First-principles data

Within r2SCAN, cubic lanthanum dihydride is found to have a unit cell volume (12 atoms) of 181.8 Å³.
Within r2SCAN, AlGa3P2Sb2 (space group Pm) is found to have a conventional cell volume of 194.2 Å³, a number of formula units Z of 1 and a volume per atom of 24.28 Å³.
Within PET-OMat-S (machine-learned potential), corundum-type vanadium sesquioxide is found to have a unit cell volume (hexagonal axes, 30 atoms) of 321.7 Å³.
Within rVV10, ordered GaTe0.25Se0.25S0.5 (space group R3m) is found to have a unit-cell volume (hexagonal axes) of 611.4 Å³, a number of atoms in the cell of 24 and a volume per atom of 25.47 Å³.
Ta4Ag7PdCu4 (space group I4mm) was studied in MACE-MPA-0 (machine-learned potential), where its unit cell volume (Z = 2) equals 514.4 Å³.
Within PBE, NbOsO4 (space group Cmmm) is found to have a volume of the unit cell (12 atoms) of 137.3 Å³ and a volume per atom of 11.45 Å³.
In4Sb3Bi (space group Cm) was studied in PET-OMat-S (machine-learned potential), where its unit cell volume (Z = 4) equals 1198 Å³.
CsCuGeF6 (space group P312) was studied in HSE06, where its unit cell volume (9 atoms) equals 170.5 Å³.
AuIn (space group Pm-3m) was studied in SCAN, where its volume of the unit cell equals 40.18 Å³ and its number of formula units Z equals 1.
Ni3PdGeSi3 (space group Pm) was studied in PET-OMat-S (machine-learned potential), where its volume of the unit cell (8 atoms) equals 106.1 Å³.
Within HSE06, Ba3Sr3O2S4 (space group Cm) is found to have a cell volume V of 632.4 Å³ and a number of formula units Z of 2.
FeAsO4 (ferric arsenate) (space group Cmcm) was studied in MACE-MPA-0 (machine-learned potential), where its unit cell volume (24 atoms) equals 295.8 Å³.
Within r2SCAN, MoPd5Si4 (space group P4/mmm) is found to have a unit-cell volume of 140.9 Å³ and a number of formula units Z of 1.
rock-salt zirconium nitride was studied in PBE, where its cell volume (8 atoms) equals 96.32 Å³.
HfMoTi2O8 (space group Cmmm) was studied in r2SCAN, where its volume of the conventional unit cell (24 atoms) equals 268.1 Å³ and its volume per atom equals 11.17 Å³.
Within HSE12, MgMn2NbO6 (space group P1) is found to have a cell volume V of 109.2 Å³ and a number of formula units Z of 1.
Within r²SCAN+rVV10, Cs2SnSe3 (space group C2/m) is found to have a conventional cell volume of 943.0 Å³ and a number of atoms in the cell of 24.
Ru3Co (space group Imm2) was studied in PBEsol, where its unit cell volume (8 atoms) equals 100.7 Å³.
zinc-blende AlP (space group F-43m) was studied in PBE, where its unit cell volume equals 167.1 Å³, its number of atoms in the cell equals 8 and its volume per atom equals 20.88 Å³.
KVN2 (space group Fd-3m) was studied in PET-MAD-S 1.6 (machine-learned potential), where its unit cell volume equals 552.4 Å³ and its number of formula units Z equals 8.
VAgAl2 (space group P4/mmm) was studied in rMS-RPBEl, where its unit cell volume equals 61.16 Å³ and its number of atoms in the cell equals 4.
Sc2MgN (space group P63/mmc) was studied in r2SCAN, where its unit cell volume (Z = 2) equals 142.6 Å³.
MoRh2Cu (space group I4/mmm) was studied in HSE06, where its unit cell volume equals 107.7 Å³ and its number of atoms in the cell equals 8.
Sr2SI2 (space group P-3m1) was studied in r²SCAN+D3(BJ), where its volume of the unit cell (5 atoms) equals 185.4 Å³.